WSi2N4 on SbI3
functional: HSE06 with r2SCAN's spin-orbit shift
theoretical lower sheet's gap: 2.42 eV
theoretical upper sheet's gap: 2.73 eV

2D heterostructure In2Se3-down/In2Se3-up
functional: HSE06 with r2SCAN's spin-orbit shift
remark: unreliable, as it has next to no gap
theoretical lower sheet's gap: 1.504 eV
theoretical upper sheet's gap: 1.504 eV

SiH on In2Se3-tet
functional: HSE06 with r2SCAN's spin-orbit shift
theoretical lower sheet's gap: 1.50 eV
theoretical upper sheet's gap: 2.91 eV

In2Se3-oct on GeS
functional: HSE06 with r2SCAN's spin-orbit shift
remark: unreliable, as it has next to no gap
theoretical lower sheet's gap: 2.380 eV
theoretical upper sheet's gap: 1.504 eV

2D heterostructure WSSe/WSeS
functional: HSE06 with r2SCAN's spin-orbit shift
theoretical lower sheet's gap: 1.90 eV
theoretical upper sheet's gap: 1.90 eV